Calculated properties

We ran DFT (r2SCAN) on tetragonal CsCuC2 (P42/mmc, tetragonal) and found that its elastic modulus c11 is 149 GPa, its elastic modulus c12 is 4.1 GPa, its elastic modulus c13 is 8.6 GPa, its elastic modulus c33 is 21.1 GPa, its elastic modulus c44 is 2.3 GPa and its elastic modulus c66 is 1.2 GPa.